Computed values

We ran r2SCAN+rVV10 shifted to the HSE06 gap on NaSbH2Cl8 [#12] and found that its onset of direct absorption at 1 per μm is 3.59 eV, its computed onset above band gap is 0.17 eV, its onset of direct absorption at 10 per μm is 4.08 eV, its direct absorption at 589 nm is 0.00 per μm and its efficiency of an ideal solar cell 0.5 μm thick by direct absorption is 0.9 %.
When amorphous Se0.63S0.2Ge0.17 is calculated with r2SCAN (remark: a learned potential made the glass), the static dielectric constant is 6.94.
We ran LDA on C6N6O3 [#4] and found that its computed smallest direct gap is 2.693 eV.
We ran r2SCAN on intermetallic Hf4MnFe3 [#123] and found that its volume is 15.8 Å³ per atom.
We ran r2SCAN on Ta3Pt2N (tantalum platinum nitride) [#213] and found that its absorption of a small sphere in water (400 to 700 nm) is 13 μm²/μm³ and its absorption of a small sphere in water (700 to 1350 nm) is 4.9 μm²/μm³.
We ran r2SCAN on ZrRuSb [F-43m] and found that its superconducting gap is 1.2 meV, its gap spread is 22 %, its London penetration depth is 65 nm, its coherence length is 32 nm, its Sommerfeld coefficient with phonon enhancement is 16 mJ/(K² mol of formula units) and its states of both spins at Fermi level is 1.25 per eV per atom.
We ran r2SCAN+rVV10 on CsAsCl4 [#4] and found that its volume is 31.6 Å³ per atom.
We ran r2SCAN+SOC on n-type carriers in Cu2CdGeSe2S2 [#5] (remark: The undoped crystal's own electrons and holes change the coefficient by 10 μV/K or more up to 10¹⁸ per cm³ at 600 K and up to 10¹⁹ at 900 K, and the second set's often at heavier doping and lower temperature too. Those values hang on the gap, and on giving electrons and holes the same relaxation time. r2SCAN usually makes a gap too narrow. HSE06 gives these bands a gap of 1.18 eV) and found that its highest power factor over relaxation time (300 K) is 1.6 ×10¹⁰ W/(m K² s), its highest power factor over relaxation time (600 K) is 7.0 ×10¹⁰ W/(m K² s) and its highest power factor over relaxation time (900 K) is 15 ×10¹⁰ W/(m K² s).